Calculated properties

Task: estimate the r²SCAN result for monoclinic K$_3$LiIrO$_4$ (potassium lithium iridium oxide) (C2/m).
Answer: net moment 0.00 μB per formula unit

Q: What does HSE12s give for cubic Co$_3$Ge (cobalt germanide) (Pm$\bar{3}$m)?
A: The net moment is 5.19 μB per formula unit.

Task: estimate the r2SCAN+rVV10 result for rhombohedral HgCdSeS (R3m).
Answer: net moment 0.00 μB per formula unit

Q: What does r²SCAN give for tetragonal Sc$_2$ZrCo$_3$ intermetallic (P4/mmm) (remark: another spin order may be lower)?
A: The net moment is 1.35 μB per formula unit.

Task: estimate the GGA-PBEsol result for WV2O6 (P42/mnm) (remark: other calculations of this phase find no net moment).
Answer: net moment 3.53 μB per formula unit

Task: estimate the r²SCAN result for Sr8CaCu4Re3O24 (Pm-3m).
Answer: net moment 1.00 μB per formula unit

Task: estimate the LDA result for trigonal Re$_2$S$_3$Te (P3m1).
Answer: net moment 0.21 μB per formula unit

Task: estimate the r2SCAN+rVV10 result for Cu2GeSb2S6 (Cm).
Answer: net moment 0.00 μB per formula unit

Task: estimate the r2SCAN+rVV10 result for LaHS (P63/mmc).
Answer: net moment 0.00 μB per formula unit

Q: What does PBEsol+U give for hexagonal PrAuGe (praseodymium gold germanide) (P6$_3$mc) (remark: other calculations of this phase find no net moment)?
A: The net moment is 2.03 μB per formula unit.

Task: estimate the r2SCAN+rVV10 result for tetragonal Cs$_3$Zn$_8$Sb$_4$As$_4$ (P4/mmm).
Answer: net moment 0.00 μB per formula unit

Q: What does r²SCAN give for tetragonal MgBeC (magnesium beryllium carbide) (P4/nmm)?
A: The net moment is 0.00 μB per formula unit.

Q: What does GGA-PBE give for orthorhombic LaGdCu$_7$ intermetallic (Cmc2$_1$)?
A: The net moment is 0.00 μB per formula unit.

Q: What does r2SCAN+rVV10 give for monoclinic Fe$_2$SBr$_2$ (Cm)?
A: The net moment is 0.00 μB per formula unit.

Q: What does HSE give for hexagonal W$_3$MoTe$_8$ (tungsten molybdenum telluride) (P6$_3$/mmc)?
A: The net moment is 0.00 μB per formula unit.

Q: What does r2SCAN+rVV10 give for rhombohedral CaZn(CO$_3$)$_2$ (R$\bar{3}$)?
A: The net moment is 0.00 μB per formula unit.

Q: What does r²SCAN give for monoclinic LiMgAlO$_3$ (lithium magnesium aluminum oxide) (C2/m)?
A: The net moment is 0.00 μB per formula unit.

Q: What does r2SCAN+rVV10 give for trigonal Cs$_2$BaO$_2$ (cesium barium oxide) (P$\bar{3}$m1)?
A: The net moment is 0.00 μB per formula unit.

Q: What does r²SCAN give for Y8Ge5Bi (I-4)?
A: The net moment is 0.81 μB per formula unit.

Task: estimate the GGA-PBEsol result for hexagonal Zr$_5$Ge$_3$O (P6$_3$/mcm).
Answer: net moment 0.00 μB per formula unit

Q: What does TPSS give for hexagonal HfFe$_6$Ge$_6$ (hafnium iron germanide) (P6/mmm) (remark: other calculations of this phase find no net moment)?
A: The net moment is 11.74 μB per formula unit.

Task: estimate the r2SCAN+rVV10 result for monoclinic PbMgI$_4$ (lead magnesium iodide) (P2/m).
Answer: net moment 0.00 μB per formula unit

Q: What does r²SCAN give for orthorhombic TaNS (Pmmn)?
A: The net moment is 0.00 μB per formula unit.

Q: What does r²SCAN give for tetragonal ScTaN$_2$ (scandium tantalum nitride) (I4$_1$/amd)?
A: The net moment is 0.00 μB per formula unit.